Simulation summary

1. Hf6Ru3Au4Sn7 (R3, no. 146): r2SCAN unit cell volume (hexagonal axes, Z = 3) 1359 Å³
2. La3Pd4Zn4 (Immm, no. 71): r2SCAN unit cell volume 450.1 Å³, number of atoms in the cell 22, volume per atom 20.46 Å³
3. AuCd2AlTe4 (I-42m): MACE-MPA-0+D3(BJ) (machine-learned potential) unit cell volume (Z = 2) 517.0 Å³, volume per atom 32.31 Å³
4. SnGeO4 (P2): PBE unit cell volume 308.0 Å³, number of atoms in the cell 18
5. Ba3BiO (Pm-3m, no. 221): r2SCAN unit cell volume 161.6 Å³, number of formula units Z 1
6. Sn5Ge2Pb3 (Imm2, no. 44): HSE06 unit cell volume 688.8 Å³, number of formula units Z 2
7. YZn3Al2 (Cmmm, no. 65): BEEF-vdW unit cell volume 216.1 Å³, number of atoms in the cell 12
8. MgLa2TiO6 (R-3, no. 148): PBE unit cell volume (hexagonal axes) 371.9 Å³, number of atoms in the cell 30